{"compound": "Sc5Ge3", "space_group": "P63/mcm", "method": "r2SCAN+D3(BJ)", "DOS near E_F (about ±0.4 eV) [states/eV per atom]": 0.567}
{"compound": "O4PtRu", "space_group": "No. 14", "system": "ruthenium-99 Mössbauer spectra", "method": "DFT (r2SCAN)", "Ru isomer shift relative to Ru metal [mm/s]": -0.24, "electric quadrupole interaction parameter eQV_zz for ruthenium [mm/s]": 0.96, "V_zz at the Ru nucleus [×10²¹ V/m²]": 12.4, "EFG asymmetry parameter η at the Ru site": 0.58}
{"compound": "Na3Mg(CO3)(PO4)", "space_group": "P21/m", "method": "DFT (r2SCAN)", "C11 [GPa]": 110, "C12 [GPa]": 24.5, "C13 [GPa]": 50.1, "C22 [GPa]": 127, "C23 [GPa]": 51.9, "C33 [GPa]": 154}
{"compound": "Bi5InLa8", "space_group": "No. 82", "method": "r2SCAN+rVV10", "C16 [GPa]": -0.4}
{"compound": "Ni3Pt3Rh", "space_group": "No. 148", "method": "DFT (r2SCAN)", "abs(m_spin) on Ni (SOC) [μ_B]": 0.96, "abs(m_spin) on Rh (SOC) [μ_B]": 0.89, "abs(m_spin) on Pt (SOC) [μ_B]": 0.35, "net spin moment with SOC [μB per formula unit]": 4.54}
{"compound": "FeHfRhSn", "space_group": "No. 216", "method": "DFT (r2SCAN)", "shear modulus [GPa]": 74.6, "elastic modulus [GPa]": 195, "negative ratio of transverse to axial strain": 0.31, "ρ_calc [g/cc]": 11.7, "hydrostatic bulk modulus [GPa]": 167, "universal anisotropy factor A_U": 0.34}
{"compound": "Be8Ta3Ti", "space_group": "No. 69", "method": "hybrid DFT (HSE06)", "bulk elastic modulus [GPa]": 169}
{"compound": "Se2TeY2", "space_group": "No. 62", "system": "(101) surface plane", "method": "r2SCAN+rVV10", "surface energy [J m⁻²]": 0.64}